DFT results

Formula	Space group	Case	Functional	Remark	Result	measured
YInSe$_2$	R-3m	-	hybrid DFT (HSE06)	-	theoretical band gap 1.17 eV	-
Sr2PaP3	Immm	-	r2SCAN+rVV10	-	magnetization M 0.00 Bohr magnetons per atom	-
V$_2$CoNi	P4/mmm	-	DFT (r2SCAN)	-	σ$_{abs}$/V for a small spherical nanoparticle in water at λ = 400–700 nm 9.9 μm²/μm³; σ$_{abs}$/V for a small spherical nanoparticle in water at λ = 700–1350 nm 3.6 μm²/μm³	-
h-MgO	P63/mmc	-1.5% biaxial strain in the (11-20) plane	DFT (r2SCAN)	-	(11-20) out-of-plane strain 1.691 %	-
BaRh$_2$Ga$_2$	I4/mmm	-	DFT (r2SCAN)	-	enthalpy of formation -0.55 eV atom⁻¹	-
CrSi2-type TaGe$_2$	-	-	DFT (r2SCAN)	-	plasma frequency anisotropy ω$_p$,mid/ω$_p$,max along the principal axes 0.98; fraction of incident solar radiation absorbed by a flat surface 44 %; luminous transmittance in daylight (10 nm film) 12 %; plasmonic quality factor −ε$_1$/ε$_2$ at 633 nm 0.00; optical reflectivity at a wavelength of 633 nm 55 %; ΔR between polarizations at 633 nm 4 points	-
CuCoPu$_2$O$_8$	Cmmm	-	hybrid DFT (HSE06)	-	magnitude of the largest Co magnetic moment within atomic spheres 2.53 μB; magnitude of the largest Pu magnetic moment within atomic spheres 2.00 μB; magnitude of the largest Cu magnetic moment within atomic spheres 0.74 μB; magnitude of the largest O magnetic moment within atomic spheres 0.11 μB	-
β-FeSi$_2$	-	Si-site Ga, Wyckoff site 16g, x = 0.13, y = 0.23, z = 0.45	r2SCAN with HSE06 band edges	-	zero-phonon line for electron capture in charge state 0 1.31 eV; lattice relaxation energy for electron capture by the 0 charge state 0.22 eV; mean phonon energy E$_{ph}$ for capture of an electron by the 0 charge state 47 meV; S (Huang–Rhys, lower bound) for e⁻ capture at q = 0 4.6; classical NMP barrier (e⁻ capture, initial charge state 0) 1.39 eV; emission peak energy for radiative electron capture in charge state 0 1.10 eV	-
YFe$_4$Ge$_2$	P4$_2$/mnm	-	DFT (r2SCAN)	-	d ln μ/d ln V of the magnetic moment μ 0.72; bulk modulus of elasticity 120 GPa	-
SrBi2Ta2O9	Aea2	(010) surface, ending in half a plane of O over Ta, from the bulk band edges	hybrid DFT (HSE06)	-	CBM depth below vacuum 5.70 eV	SrBi2Ta2O9 (Cmc21): surface electron affinity 3.4 eV (film, XPS)
LaScMgGe$_2$	I-4m2	-	DFT (r2SCAN)	-	electric field gradient (EFG) V$_{zz}$ at lanthanum nuclei 0.72 ×10²¹ V/m²; EFG asymmetry parameter η at the La site 0.00; La quadrupolar coupling magnitude 3.60 MHz; position of the highest-frequency peak in the lanthanum NQR spectrum 0.772 MHz; electric field gradient (EFG) V$_{zz}$ at scandium nuclei -1.68 ×10²¹ V/m²; EFG asymmetry parameter η at the Sc site 0.00	-
PaUSbN$_2$	I4mm	-	DFT (r2SCAN)	-	bulk resistivity times mean free path along the axis where the product is largest 961 ×10⁻¹⁶ Ω m²; current spin polarisation P 100 %	-
Cs$_6$Mn$_3$Cl$_{14}$	P3	-	r2SCAN+U+rVV10	-	spin splitting between the valence band edges 0.86 eV; opposite-spin CBM relative to the overall CBM 1.76 eV	-
sodium in contact with 3C-SiC(100)	-	-	r2SCAN with HSE06 band edges	this method failed its lab check	electron injection barrier 0.82 eV; hole injection barrier 1.40 eV	-
CdAl4As4Te	R3m	-	AM05	-	enthalpy of formation -0.34 eV atom⁻¹	-
Bi$_4$O$_7$(110) surface	P-1	terminated by Bi over O	DFT (r2SCAN)	-	surface energy γ 0.50 J m-2	-